First-principles data

Q: What does r²SCAN+U+rVV10 give for VNaBr4 (space group P-1)?
A: The hole mass within layers is 2.2 m_e, the hole density of states mass is 2.6 m_e, the effective density of valence states at 300 K is 1e+20 per cm³, the distance to the next valence band of its spin is 0.27 eV and the distance to the valence top of the other spin is 0.40 eV.